C6H8N2O3 (C2/c), at 6 GPa; HSE06+D3(BJ); electron effective mass m* 2.55 m_0
SmCuCd intermetallic (P-62m, #189); r²SCAN; electrical resistivity along the a axis at 300 K 51 μΩ-cm; c-axis resistivity at 300 K 26 μΩ-cm
chromite (FeCr$_2$O$_4$); HSE06+D3 (remark: D3 may have made this false); G (polycrystalline average) 68.6 GPa; tensile modulus (isotropic) 185 GPa; ν (polycrystalline) 0.349; elastic stiffness coefficient c$_{11}$ 266 GPa; elastic stiffness coefficient c$_{12}$ 175 GPa; elastic stiffness coefficient c$_{13}$ 175 GPa; vs experiment: shear modulus = 104.9 GPa (chromite, spinel, single crystal, 298 K), C11 = 322.5 GPa (chromite, single crystal, 298 K), C12 = 143.7 GPa (chromite, single crystal, 298 K)
Na4BiIn3S8 (R-3m); r²SCAN shifted to the HSE06 gap; calculated onset energy in excess of the band gap E$_g$ 1.03 eV; photon energy at which the direct absorption coefficient reaches 10 μm⁻¹ 3.14 eV; α at 589 nm (direct transitions only) 0.00 per μm; photovoltaic efficiency limit of a 0.5 μm film from direct optical transitions 2.4 %
CeBN$_2$ (P-1, #2); r²SCAN; nitrogen 2p occupation number per atom 4.0; VBM-referenced center of mass of the occupied N 2p partial DOS -4.68 eV
barium indium oxide (BaIn$_2$O$_4$) (P2$_1$/m, #11); r²SCAN; electron effective mass for density of states calculations 0.34 m_0; conduction-band effective DOS at 300 K 5e+18 cm^-3; gap to the next-higher conduction band 1.89 eV; effective hole mass 2.7 m_0; density of states effective mass of holes 4.7 m_0; effective density of states in the valence band at 300 K 2.6e+20 cm^-3
CsW$_3$Br$_3$Cl$_4$ (P-31c, #163), T/K = 300; r²SCAN+U+rVV10; a-axis lattice thermal conductivity 0.31 W m⁻¹ K⁻¹; phonon thermal conductivity along b 0.31 W m⁻¹ K⁻¹; c-axis phonon thermal conductivity k$_{ph}$ 0.27 W m⁻¹ K⁻¹
Ba$_2$Ga$_3$Sn intermetallic (Fmmm, #69); r²SCAN; ρλ product along the least favorable axis 113 ×10⁻¹⁶ Ω m²
sodium europium aluminum hydride (NaEuAlH$_6$) (F-43m, #216); r²SCAN+U; average europium spin moment with its induced spin polarisation included 7 Bohr magnetons
indium bismuth sulfide (InBiS) (C2/m, #12), 2D form, 1 ML; r²SCAN+D3(BJ); enthalpy of formation -0.36 eV per atom
Y2IrCu (P21/m); r²SCAN; absorption cross section per particle volume (C$_{abs}$/V) for a small sphere immersed in water, 400 to 700 nm 16 μm²/μm³; absorption cross section per particle volume (C$_{abs}$/V) for a small sphere immersed in water, 700 to 1350 nm 6.2 μm²/μm³
potassium terbium sulfide (KTbS$_2$) (R-3m, #166), K$_{\mathrm{i}}$, at the defect's most favorable μ limit; r²SCAN+rVV10 with HSE06 band edges; defect formation energy at the valence band maximum (q = +1) -0.67 eV; defect formation energy at the valence band maximum (q = 0) 2.46 eV
scandium iridium phosphide (Sc$_3$Ir$_7$P$_4$) (C2/m, #12); r²SCAN; C$_{11}$ 383 GPa; C$_{12}$ 154 GPa; C$_{13}$ 161 GPa; C$_{22}$ 351 GPa; C$_{23}$ 175 GPa; C$_{33}$ 325 GPa
cesium barium tin telluride (Cs$_2$BaSnTe$_4$) (P2$_1$2$_1$2$_1$, #19), temperature: 300; Boltzmann equation in PET-MAD, on a structure that the potential relaxed and DFT didn't; mean frequency-normalised phonon linewidth at 300 K from MLIP-based Boltzmann transport 11.23 %
C$_4$H$_8$CuF$_2$N$_2$O$_2$ (P2$_1$/c, #14); r²SCAN+rVV10; heat capacity per unit mass at constant volume and 298 K 0.964 J g⁻¹ K⁻¹
RuAsP (Pmn21); r²SCAN; Pugh ratio (K/G) 1.35; longitudinal speed of sound 7.00 km s⁻¹; transverse speed of sound 4.28 km s⁻¹; average speed of sound 4.72 km s⁻¹; Debye temperature θ$_D$ 562 K; lower limit of lattice thermal conductivity 1.4 W m⁻¹ K⁻¹